First-principles data

orthorhombic zirconium diiodide (ZrI2) (Pmn2_1, no. 31), hole-type charge carriers / HSE06 + SOC / peak τ-scaled power factor σS²/τ at room temperature under the constraint abs(S) ≥ 100 μV K⁻¹: 7.7 ×10¹⁰ W/(m K² s)
rhombohedral calcium hafnate (CaHfO3) (R-3, no. 148), hole-type charge carriers / r2SCAN + SOC / largest ratio of power factor to scattering time at room temperature: 26 ×10¹⁰ W/(m K² s) / largest ratio of power factor to scattering time at 600 K: 27 ×10¹⁰ W/(m K² s) / largest ratio of power factor to scattering time at 900 K: 25 ×10¹⁰ W/(m K² s)